compound & space group & method & result \\
\hline
TaIr & P4/mmm & r²SCAN & volume of the unit cell (2 atoms) 31.66 Å³ \\
GaZnCuAgS₄ & I4̄ & r²SCAN+rVV10 & volume of the unit cell (Z = 2) 313.6 Å³ \\
tistarite (titanium(III) oxide) & - & SevenNet-0 (machine-learned potential) & volume of the unit cell (hexagonal axes) 316.8 Å³; number of formula units Z 6 \\
PbHgTe2 & P4/mmm & MACE-MPA-0 (machine-learned potential) & volume of the unit cell 132.5 Å³; number of formula units Z 1 \\
ZnCoRhTa & I4̄m2 & r²SCAN & volume of the unit cell (8 atoms) 109.0 Å³ \\
Mg₃₂OTe₃₁ & P4̄3m & r²SCAN+rVV10 & volume of the unit cell (64 atoms) 2070 Å³; volume per atom 32.35 Å³ \\
Zn₈SeTe₇ & P3m1 & HSE06 & volume of the unit cell 452.6 Å³; number of formula units Z 1 \\
MnZrSe3 & P-31c & r²SCAN+rVV10 & volume of the unit cell (20 atoms) 469.4 Å³ \\
β-GaCo & - & PBEsol & volume of the unit cell (2 atoms) 23.25 Å³ \\
HgZn₂MgSe₄ & I4̄ & PBEsol & volume of the unit cell 396.7 Å³; number of formula units Z 2; volume per atom 24.79 Å³ \\
Hf4Tl3 & P6/mmm & PET-OMat-S (machine-learned potential) & volume of the unit cell (Z = 1) 159.5 Å³ \\
MnTiLa₂O₆ & P4/mmm & CHGNet 0.3.0 (machine-learned potential) & volume of the unit cell 125.9 Å³; number of formula units Z 1 \\
BAsO3 & Cc & r²SCAN & volume of the unit cell 277.8 Å³; number of atoms in the cell 20 \\
ZnCdSrP₂ & P2₁/m & r²SCAN & volume of the unit cell 222.3 Å³; number of formula units Z 2 \\
CuAgZnSiTe4 & C2 & SevenNet-l3i5 (machine-learned potential) & volume of the unit cell 462.1 Å³; number of formula units Z 2 \\
Mg₂Si₂Bi₃Sb & C2 & PBEsol & volume of the unit cell (Z = 2) 512.1 Å³ \\
Al₂La₆O & Fm3̄m & r²SCAN & volume of the unit cell (36 atoms) 1034 Å³ \\
Cu4In4SeS7 & Imm2 & r²SCAN & volume of the unit cell 691.5 Å³; number of formula units Z 2 \\
SnCd₃Ga₂O₈ & Cm & r²SCAN & volume of the unit cell 357.8 Å³; number of formula units Z 2 \\
CuRb₂KO₂ & I4/mmm & SOGGA & volume of the unit cell (12 atoms) 278.5 Å³ \\
cubic indium phosphide & F4̄3m & AM05 & volume of the unit cell (Z = 4) 205.0 Å³; volume per atom 25.62 Å³ \\
Hf2TaNbN2 & P4mm & r²SCAN+SOC & volume of the unit cell (6 atoms) 84.43 Å³ \\
Mo₆Nb & R3̄ & PET-OMat-S (machine-learned potential) & volume of the unit cell (hexagonal axes, Z = 3) 338.3 Å³ \\
GaLu₄In₃ & P4/mmm & PBEsol & volume of the unit cell 183.7 Å³; number of formula units Z 1 \\